Crystal; Symmetry; System; Functional; Longest distance from Na to its first shell of neighbours [Å]; Mean transverse strain [%]
InNaK2I4; P2/m, No. 10; -0.75% uniaxial strain along [010]; r2SCAN meta-GGA; 3.349; 0.252